Simulation summary

## L12 Rh3Ta
r2SCAN, harmonic results
upper edge divided by lower edge of the lowest-frequency gap in the r2SCAN phonon spectrum (set to 1 without a gap): 1
zero-point energy (ZPE) calculated with r2SCAN: 30.9 meV per atom
r²SCAN-calculated S_vib at 298 K: 128.8 J/(mol K)

## Li3RhAl4 (I4/mmm)
r2SCAN, harmonic results
upper edge divided by lower edge of the lowest-frequency gap in the r2SCAN phonon spectrum (set to 1 without a gap): 1.44
zero-point energy (ZPE) calculated with r2SCAN: 54.4 meV per atom
r²SCAN-calculated S_vib at 298 K: 172.8 J/(mol K)

## Nb2Se (C2/m, No. 12)
r2SCAN, harmonic results
upper edge divided by lower edge of the lowest-frequency gap in the r2SCAN phonon spectrum (set to 1 without a gap): 1
zero-point energy (ZPE) calculated with r2SCAN: 31.9 meV per atom
r²SCAN-calculated S_vib at 298 K: 95.4 J/(mol K)

## orthorhombic Bi2SiO5 (Cmc21, No. 36)
r2SCAN, harmonic results
upper edge divided by lower edge of the lowest-frequency gap in the r2SCAN phonon spectrum (set to 1 without a gap): 1.27
zero-point energy (ZPE) calculated with r2SCAN: 68.2 meV per atom
r²SCAN-calculated S_vib at 298 K: 183.2 J/(mol K)